First-principles data

Bi2Te3, sheet, two layers, turned 180°, Te over Bi; PBE+D3(BJ); interlayer binding energy of the bilayer 0.415 J/m²
GeSe, sheet, two layers, parallel, Ge over Ge; rev-vdW-DF2; interlayer binding energy of the bilayer 0.239 J/m²
SnSSe, sheet, two layers, parallel, S over Se; optB86b-vdW; interlayer binding energy of the bilayer 0.208 J/m²
CdCl2, sheet, two layers, parallel, Cl over Cl; DFT-LDA; interlayer binding energy of the bilayer 0.104 J/m²
ordered GaTe0.5Se0.5, sheet, two layers, turned 180°, Te over a hollow; r2SCAN+D3(BJ); interlayer binding energy of the bilayer 0.249 J/m²
TiS2, sheet, two layers, parallel, S over a deeper S; vdW-DF-cx; interlayer binding energy of the bilayer 0.423 J/m²
MoS2, sheet, two layers, turned 180°, S over a hollow; PBE+D3(BJ); interlayer binding energy of the bilayer 0.468 J/m²
VSSe, sheet, two layers, parallel, Se over V; PBE+D3(BJ) (remark: doubtful); interlayer binding energy of the bilayer 0.593 J/m²
WO2, sheet, two layers, turned 180°, O over O; rev-vdW-DF2; interlayer binding energy of the bilayer 0.204 J/m²
GaS, sheet, two layers, turned 180°, S over Ga; PET-MAD-S 1.6+D3(BJ) (machine-learned potential); interlayer binding energy of the bilayer 0.307 J/m²
InGaSSe, sheet, two layers, turned 180°, Se over Ga; PBEsol+D3; interlayer binding energy of the bilayer 0.311 J/m²
SbBiSeTe2, sheet, two layers, turned 180°, Te over Se; PET-MAD-S 1.6+D3(BJ) (machine-learned potential); interlayer binding energy of the bilayer 0.331 J/m²
BiSbSe2Te, sheet, two layers, turned 180°, Se over Te; PBE+D3(BJ); interlayer binding energy of the bilayer 0.389 J/m²
InSe, sheet, two layers, turned 180°, Se over In; PBE+D3(BJ); interlayer binding energy of the bilayer 0.288 J/m²
Sb2Se2Te, sheet, two layers, parallel, Se over Se; PBE+D3(BJ); interlayer binding energy of the bilayer 0.428 J/m²
BiSbSTe2, sheet, two layers, turned 180°, Te over Te; PBE+D3(BJ); interlayer binding energy of the bilayer 0.241 J/m²